Computed values

We ran r2SCAN+rVV10 on Pt2IrO6 [C2/m, #12] (300 K) and found that its ω at 50% κph accumulation is 118 cm-1 and its ω at 90% κph accumulation is 205 cm-1. When sodium iron(III) sulfate (NaFe(SO4)2) [C2/m, #12] (300 K) is calculated with r2SCAN+U, the ω at 50% κph accumulation is 75 cm-1. We ran r2SCAN meta-GGA on CaMg2Al2N4 [Cm, #8] (600 K) and found that its ω at 50% κph accumulation is 115 cm-1 and its ω at 90% κph accumulation is 389 cm-1. We ran r2SCAN+U on BaFe2(PO4)2 [P1] (at 600 K) and found that its ω at 50% κph accumulation is 67 cm-1 and its ω at 90% κph accumulation is 346 cm-1.